First-principles data

r2SCAN meta-GGA run on TaPt5Cu2 (I4/mmm) finished: ε2^inter(3 eV) = 22, ε2^inter(5 eV) = 7.6
r2SCAN meta-GGA run on SrCu2SiS4 (I222) finished: electron effective mass = 0.47 m0
r2SCAN meta-GGA run on NSc2SnZr (P4/mmm), Sn-119 Mossbauer data finished: Sn IS vs. CaSnO3 or SnO2 = 1.54 mm/s, quadrupolar splitting for Sn = -0.15 mm/s, Vzz(Sn) = 1.87 ×10²¹ V/m², ηQ(Sn) = 0.00
r2SCAN meta-GGA run on LiYAc2S5 (Cmc21) finished: average QTAIM charge of Li = 0.88 e, average QTAIM charge of Y = 2.02 e, average QTAIM charge of Ac = 2.08 e, average QTAIM charge of S = -1.41 e
DFT (PBEsol) run on Cu3FeHf4 (Pmmm), +2.4% biaxial strain in the (001) plane (remark: doubtful) finished: energy relative to the unstrained structure = 11.82 meV atom⁻¹
HSE06 with spin–orbit coupling run on Ag2CdO4 (I41/amd), p-type carriers finished: maximum power factor divided by relaxation time at 300 K = 30 ×10¹⁰ W/(m K² s), maximum power factor divided by relaxation time at 600 K = 55 ×10¹⁰ W/(m K² s), maximum power factor divided by relaxation time at 900 K = 66 ×10¹⁰ W/(m K² s)
r2SCAN+rVV10 run on Ca3Ir (Cmcm) finished: C_abs/V of a small sphere in water (400–700 nm) = 26 μm²/μm³, C_abs/V of a small sphere in water (700–1350 nm) = 7.1 μm²/μm³
r2SCAN+rVV10 run on C12H8Cl6O2 (P-1) finished: convex hull distance ΔE_hull = 270 meV atom⁻¹, cohesive energy per atom = 4.66 eV/atom, theoretical density = 1.85 g/cm3